First-principles data

Compound & Space group & Method & Result \\
\hline
orthorhombic SrCl2 & Pnnm & PET-OMAD-S (machine-learned potential) & conventional cell volume 195.1 Å³; number of formula units Z 2 \\
GeSiO4 & C2221 & DFT (LDA) & volume of the unit cell (24 atoms) 317.0 Å³ \\
cubic In4Rh4Ba3 & I-43m & DFT-r2SCAN & volume of the conventional unit cell 568.5 Å³; number of atoms in the cell 22 \\
rhombohedral BAlAsBi & R3m & PET-OMat-S (machine-learned potential) & volume of the unit cell (hexagonal axes, 12 atoms) 271.7 Å³ \\